Simulation summary

Within LDA, Na2ZnSnS4 (space group I-42m) is found to have a cell volume V of 375.9 Å³ and a number of formula units Z of 2.
YMnPb (space group P6_3/mmc) was studied in r2SCAN, where its cell volume V equals 143.1 Å³ and its number of formula units Z equals 2.
Y3NbO7 (space group C2221) was studied in r2SCAN, where its cell volume V (Z = 4) equals 585.6 Å³.
Within r2SCAN, Hf2ZrPd4Ge2Si2 (space group Immm) is found to have a cell volume V of 359.4 Å³, a number of atoms in the cell of 22 and a volume per atom of 16.34 Å³.
Within r²SCAN+D4, N2S3O2 (space group P21) is found to have a cell volume V of 242.9 Å³ and a number of atoms in the cell of 14.
SO6I2 (space group C2/c) was studied in PBE+D3(BJ), where its cell volume V equals 598.9 Å³ and its number of atoms in the cell equals 36.
Within PBEsol, Ni5Cu4Ge2Sb (space group P3m1) is found to have a cell volume V of 146.3 Å³ and a number of formula units Z of 1.
In4GaSb5 (space group R3m) was studied in PET-OMat-S (machine-learned potential), where its cell volume V (hexagonal axes, 30 atoms) equals 1058 Å³.
Within r2SCAN, hambergite (Be2(BO3)(OH)) is found to have a cell volume V of 524.2 Å³ and a number of atoms in the cell of 64.
Within r2SCAN, HfNiGe (space group Pnma) is found to have a cell volume V (Z = 4) of 181.6 Å³.
Within PBE, Gd2Cl3 (space group C2/m) is found to have a cell volume V of 572.0 Å³ and a number of formula units Z of 4.
Ba2TaNbO7 (space group Amm2) was studied in r2SCAN, where its cell volume V (44 atoms) equals 649.0 Å³.
Within r2SCAN, ScTiCu4Al2 (space group I41/amd) is found to have a cell volume V (32 atoms) of 446.7 Å³ and a volume per atom of 13.96 Å³.
Within HSE06+D3, GaNbN2 (space group R3m) is found to have a cell volume V (hexagonal axes, 12 atoms) of 128.0 Å³.
W3Co2Rh (space group P-1) was studied in MACE-MPA-0 (machine-learned potential), where its cell volume V equals 163.7 Å³ and its number of atoms in the cell equals 12.
Within LDA, Sn3Ge3SeS2Te3 (space group Cm) is found to have a cell volume V (24 atoms) of 608.2 Å³ and a volume per atom of 25.34 Å³.